Computed values

When TiTaO₄ [I4₁md] (at a temperature of 600 K) is calculated with r²SCAN+U, the cubic-to-harmonic force ratio in percent at classical thermal displacements is 21, the percentage of the inverse lifetime of heat-carrying phonons due to four-phonon collisions is 13 and the Wigner coherence term as a percentage of total κL is 16. We ran HSE on AgAlP₂Se₃S₃ [P-3] and found that its volume is 24.8 Å^3/atom. When ordered Sn₀.₅Ge₀.₅PO₄ [C2/m] is calculated with r²SCAN, the bulk modulus is 73.6 GPa. We ran PET-MAD-S 1.6 (machine-learned potential) on In₃PAsSb [Imm2] and found that its bulk modulus K is 54 GPa. When Li₂MgSe₂ [P4₂/nmc] is calculated with r²SCAN+rVV10, the formation enthalpy is -1.38 eV per atom. We ran r²SCAN shifted to the HSE06 gap on TlCuPu2S4 [Cmcm] and found that its static refractive index n(0) is 2.76, its high-frequency dielectric constant is 7.60, its RI at 589 nm is 2.92, its zero-frequency electronic birefringence Δn(0) is 0.159, its 589 nm birefringence is 0.435 and its direct-transition absorption onset at α = 1 × 10⁴ cm⁻¹ is 1.56 eV. When Au₃GaSn(010) surface [P2₁/m] (film thickness 4.2 Å) is calculated with r²SCAN+SOC (remark: doubtful: it includes the strain energy of another functional's geometry), the surface energy σ is 0.65 J m-2. When F on O's site in La2ScAlO6 [P21/c] (site 4e at 0.19 0.01 0.26, in the growth that favours it most) is calculated with r²SCAN with HSE06 band edges (remark: further charges may be stable), the formation energy (EF = Eg/2) is -0.64 eV. When the (010) surface of BaSe2O5 [P21/c] (ending in O over Ba, from the bulk band edges) is calculated with r²SCAN, the E_vac − E_CBM is 2.37 eV. When Ag₆ZnF₈ [R-3] is calculated with r²SCAN, the phonon free energy at 50 K is 30 meV/atom, the phonon free energy at 100 K is 24 meV/atom, the phonon free energy at 200 K is 2 meV/atom, the phonon free energy at 298 K is -31 meV/atom, the phonon free energy at 600 K is -176 meV/atom and the phonon free energy at 1000 K is -427 meV/atom. We ran PBEsol+DMFT on rock-salt columbium carbide [Fm-3m] ((110) biaxial strain, ε = -1.6%) and found that its long-time d-shell moment in the paramagnet (maximum over sites) is 0.071 Bohr magnetons, its max. d-shell μ_inst is 1.652 Bohr magnetons and its m*/m_band is 1.054. When Fe6Zn2B [Fm-3m] is calculated with r²SCAN with spin–orbit coupling, the local orbital moment on Fe for spin quantisation along the a axis is 0.045 Bohr magnetons. We ran r²SCAN+rVV10 with HSE06 band edges on TiO₂(100) (P4₂/mnm) grown on Si₂CN₄(100) and found that its hole barrier from TiO₂ into Si₂CN₄ is -1.04 eV and its electron barrier from Si₂CN₄ into TiO₂ is -3.43 eV. We ran HSE on Rh₂PtCuAl₄ [R-3m] (remark: without LO-TO splitting) and found that its highest Γ-point phonon frequency is 327 cm-1. When Ba3Ca2Ge2N6 [C2/c] is calculated with r²SCAN, the calculated Eg is 1.97 eV. When the (10-10) surface of HfNiAl [P-62m] (ending in Hf over Ni) is calculated with r²SCAN, the surface energy σ is 2.43 J m-2. We ran r²SCAN on Y4Ru2CuZn [R-3m] and found that its ωp is 4.71 eV, its rms band velocity at the Fermi level is 5.19 ×10⁵ m/s, its product of resistivity and mean free path is 12.2 ×10⁻¹⁶ Ω m², its min. plasma freq. is 4.65 eV, its largest principal value of ωp is 4.74 eV and its ρλ product along the best axis is 12.0 ×10⁻¹⁶ Ω m². We ran EAM (force field) on Ti₅Al₂ [C2/m] (remark: doubtful: it relaxed to a cell whose proportions differ from the given one's by over 8%) and found that its wavenumber of the lowest-lying optical phonon at the Brillouin zone centre (negative if imaginary) is 149.8 cm-1. We ran r²SCAN on Ca2MgNi4Sb3 [P-4m2] and found that its DOS at the Fermi level (SOC included) is 0.51 per eV per atom. We ran r²SCAN on MnScAlS4 [Imma] and found that its manganese phonon band centre is 133 cm-1, its scandium phonon band centre is 207 cm-1, its aluminum phonon band centre is 307 cm-1 and its sulfur phonon band centre is 243 cm-1. We ran HSE on Pb(PF₆)₂ [P-4m2] and found that its calculated Eg is 8.10 eV. We ran r²SCAN+DMFT at 600 K with a fixed double counting on Mn₂Pt₂AlSi [P2₁/m] (double counting: fixed, kelvin: 600) and found that its magnetic-ion contribution to the states at the poorer edge of the DMFT gap (0 if there is no gap or a wide band sets it) is 0.00 %. When TiMnB₃ [Cmcm] is calculated with r²SCAN, the mean Bader charge on titanium atoms is 1.55 e, the mean Bader charge on manganese atoms is 0.70 e and the mean Bader charge on boron atoms is -0.75 e. When AlBP₂ [Pmn2₁] is calculated with PBEsol on HSE06 bands with spin–orbit coupling, the 300 K electron mobility averaged over x, y and z is 186.4 cm² V⁻¹ s⁻¹ and the hole mobility μh at 300 K (averaged over directions) is 258.9 cm² V⁻¹ s⁻¹. When BaCaInN [Cmcm] is calculated with r²SCAN+rVV10, the g(EF) is 0.33 per eV per atom. We ran r²SCAN on ScMgZn₁₁ [C2/m] and found that its Sc 3d contribution to N(EF) in states per eV per Sc atom is 0.72 and its Zn 3d contribution to N(EF) in states per eV per Zn atom is 0.005. When Cs2YGaI6 [Fm-3m] is calculated with r²SCAN+rVV10 shifted to the HSE06 gap, the static refractive index n(0) is 2.06, the high-frequency dielectric constant is 4.23, the RI at 589 nm is 2.17, the Abbe number is 12, the direct-transition absorption onset at α = 1 × 10⁴ cm⁻¹ is 3.36 eV and the calculated onset–gap separation (E_onset − E_gap) is 0.14 eV. When Nb₂Co₇ [Fmmm] (at a temperature of 600 K) is calculated with r²SCAN, the cubic-to-harmonic force ratio in percent at classical thermal displacements is 19, the percentage of the inverse lifetime of heat-carrying phonons due to four-phonon collisions is 15 and the Wigner coherence term as a percentage of total κL is 7. We ran r²SCAN on TiIrGa₂ [Cmcm] and found that its Ti 3d orbital occupancy per atom is 2.8, its occupied Ti 3d band center relative to the Fermi level is -1.75 eV, its Ir 5d orbital occupancy per atom is 8.0, its occupied Ir 5d band center relative to the Fermi level is -3.05 eV, its Ga 4s orbital occupancy per atom is 1.1 and its occupied Ga 4s band center relative to the Fermi level is -7.32 eV. We ran HSE06 with spin–orbit coupling on valence-band holes in ZnHfF₆ [Fm-3m] and found that its absolute Seebeck coefficient S(T = 600 K) at doping level N = 1e+18 cm⁻³ is 802 μV/K, its absolute Seebeck coefficient S(T = 600 K) at doping level N = 1e+19 cm⁻³ is 603 μV/K, its absolute Seebeck coefficient S(T = 600 K) at doping level N = 1e+20 cm⁻³ is 406 μV/K and its absolute Seebeck coefficient S(T = 600 K) at doping level N = 1e+21 cm⁻³ is 211 μV/K. When modified pyrochlore RbFe₂F₆ is calculated with r²SCAN+U, the r.m.s. amplitude of vibration of fluorine parallel to the a axis at 298 K is 0.135 Å, the RMS atomic displacement (F, b axis, 298 K) is 0.129 Å and the u_rms of F along c at 298 K is 0.127 Å. When SrAuZn₂Ge [I4mm] is calculated with r²SCAN, the mean Bader charge on strontium atoms is 1.42 e, the mean Bader charge on gold atoms is -1.11 e, the mean Bader charge on zinc atoms is 0.22 e and the mean Bader charge on germanium atoms is -0.74 e.